formula & space group & functional & remark & result \\
\hline
C$_{14}$H$_{7}$O$_{3}$N$_{2}$Cl$_{2}$F & P-1, No. 2 & r²SCAN+D4 & - & net magnetic moment 0.00 μB/formula unit \\
Ag$_{2}$CuF$_{4}$ & Cmmm, No. 65 & DFT (r2SCAN) & - & total spin moment 0.00 μB per formula unit \\
CsO$_{3}$Pa & Pm-3m, No. 221 & hybrid DFT (HSE06) & - & total spin moment 0.00 μB/formula unit \\
C$_{2}$Na$_{2}$Pt & P-3m1, No. 164 & r²SCAN+rVV10 & - & total magnetic moment 0.00 μB per formula unit \\
Fe8Co2InSn & I4/mmm & DFT (r2SCAN) & another spin order may be lower & total magnetic moment 25.29 μB/formula unit \\
LaMn$_{2}$N$_{3}$ & Immm, No. 71 & DFT (r2SCAN) & - & total magnetic moment 0.00 μB per formula unit \\
MnCoNi & P3m1 & DFT-PBEsol & doubtful; another spin order may be lower & net moment 1.03 μB/formula unit \\
NaNiPO4 & Pnma & DFT (r2SCAN) & - & magnetic moment 0.00 μB per formula unit \\
Ba2PbZrO6 & Fm-3m & DFT (r2SCAN) & - & net magnetic moment 0.00 μB per formula unit \\
Sc4CoZn3 & Im-3m & DFT (r2SCAN) & - & total magnetic moment per formula unit 0.00 μB \\
Ca$_{2}$Fe$_{3}$O$_{8}$Sc & Cm, No. 8 & DFT (r2SCAN) & another spin order may be lower & total magnetic moment per formula unit 15.00 μB \\
Ge$_{2}$Rh$_{2}$U & I4/mmm, No. 139 & PBEsol+SOC & - & magnetic moment per formula unit 0.00 μB \\